We ran HSE12 on La2SSeH2 in P-3m1 and found that its volume of the unit cell (6 atoms) is 112.5 Å³ and its volume per atom is 18.74 Å³. When Mn6SiB2 in P-6 is calculated with DFT-r2SCAN, the volume of the unit cell is 93.78 Å³ and the number of formula units Z is 1. When Hf2ZrS4TeSe in Cm is calculated with vdW-DF-C09, the volume of the unit cell is 429.8 Å³ and the number of atoms in the cell is 18. We ran SevenNet-l3i5 (machine-learned potential) on GeSi2C3 in P3m1 and found that its volume of the unit cell (Z = 1) is 69.17 Å³. When La2SiO2 in I4/mmm is calculated with DFT-r2SCAN, the volume of the unit cell is 222.5 Å³ and the number of atoms in the cell is 10. We ran DFT-PBE on Cr3Si in Pm-3n and found that its volume of the unit cell is 91.21 Å³, its number of atoms in the cell is 8 and its volume per atom is 11.40 Å³. When ThB2C in R-3m is calculated with DFT-r2SCAN, the volume of the unit cell (hexagonal axes) is 446.4 Å³, the number of formula units Z is 9 and the volume per atom is 12.40 Å³. We ran r²SCAN+rVV10 on Cd4Te3Se in I-42m and found that its volume of the unit cell is 526.9 Å³ and its number of formula units Z is 2. When SnNiAuAg in P3m1 is calculated with DFT-r2SCAN, the volume of the unit cell (Z = 1) is 70.51 Å³. When TaOBr3 in C2/m is calculated with r²SCAN+rVV10, the volume of the unit cell (20 atoms) is 516.2 Å³. We ran PET-OMat-S (machine-learned potential) on Au2SrEuAs2 in P-3m1 and found that its volume of the unit cell (6 atoms) is 148.8 Å³ and its volume per atom is 24.80 Å³. We ran mBEEF on Sr3CaCl8 in Pm-3m and found that its volume of the unit cell (12 atoms) is 342.6 Å³ and its volume per atom is 28.55 Å³. When Al3PAsSb in Cm is calculated with MS2, the volume of the unit cell is 287.4 Å³ and the number of atoms in the cell is 12. When Sr3Ge2O7 in I4/mmm is calculated with DFT-PBE, the volume of the unit cell is 302.2 Å³ and the number of atoms in the cell is 24. We ran r²SCAN+rVV10 on Al2Hg3Mg2Li2S9 in Cm and found that its volume of the unit cell (Z = 2) is 793.4 Å³ and its volume per atom is 22.04 Å³. We ran DFT-r2SCAN on MnV2B2 in Immm and found that its volume of the unit cell is 95.50 Å³, its number of atoms in the cell is 10 and its volume per atom is 9.550 Å³. We ran DFT-PBEsol on TlKBr2 in P-3m1 and found that its volume of the unit cell (Z = 1) is 140.5 Å³ and its volume per atom is 35.13 Å³. We ran DFT-r2SCAN on Ga3Pd4Sr2Si in P-4m2 and found that its volume of the unit cell is 196.0 Å³ and its number of formula units Z is 1. When ZrY2O2 in I4/mmm is calculated with DFT-r2SCAN, the volume of the unit cell is 222.0 Å³, the number of formula units Z is 2 and the volume per atom is 22.20 Å³. When BeNa2Se2 in Ibam is calculated with r²SCAN+rVV10, the volume of the unit cell (Z = 4) is 414.6 Å³. We ran BLYP on W2Ti in Fd-3m and found that its volume of the unit cell is 433.2 Å³ and its number of formula units Z is 8. When InGa3B2Sb6 in P3m1 is calculated with PET-OMAD-S (machine-learned potential), the volume of the unit cell is 306.3 Å³ and the number of formula units Z is 1. When RhRu5 in P-3m1 is calculated with r²SCAN+rVV10, the volume of the unit cell (12 atoms) is 161.5 Å³. When Cs3Bi in Fm-3m is calculated with DFT-PBEsol, the volume of the unit cell is 776.0 Å³ and the number of formula units Z is 4.